Computed values

According to r2SCAN+SOC, n-type conduction in Li2ZnGeO4 [No. 31] has an absolute Seebeck coefficient S(T = 300 K) at doping level N = 1e+18 cm⁻³ of -375 μV K⁻¹, an absolute Seebeck coefficient S(T = 300 K) at doping level N = 1e+19 cm⁻³ of -187 μV K⁻¹ and an absolute Seebeck coefficient S(T = 300 K) at doping level N = 1e+20 cm⁻³ of -56 μV K⁻¹.

According to r²SCAN, hafnium gallium carbide (Hf2GaC) [No. 166] has a V/N of 16.2 Å3/atom.

At the r²SCAN level, NiSeO3 [No. 62] (-3% biaxial strain in the (001) plane) (remark: not the ground state) shows a V/N of 10.5 Å3/atom.

At the r2SCAN+rVV10 level, Tl3Bi3PaSe8 [R-3m] shows a magnetic moment of 0.00 μ_B/atom.

According to r2SCAN+rVV10, Pm-3m ZrRu(111) on P4/nmm Bi2OS2(001) (remark: this method failed a lab check: work of separation) has an ideal work of separation of 2.65 J m⁻².

At the GGA-PBEsol level, CsNiS2 [R-3m] shows a near-Fermi-level density of states (DOS, window half-width ≈ 0.4 eV) of 0.682 states/eV per atom, a DOS spin polarization near EF of 35.72 % and a largest single-site spin moment (m_max) of 0.580 μB.

According to r²SCAN, Pd4AuTe [Cmmm] has a volume-normalised absorption cross-section of a small spherical particle in water over 400–700 nm of 20 μm²/μm³ and a volume-normalised absorption cross-section of a small spherical particle in water over 700–1350 nm of 4.3 μm²/μm³.

According to r²SCAN, La8RuIr2Pt [P2/m] has a V/N of 33.7 Å3/atom.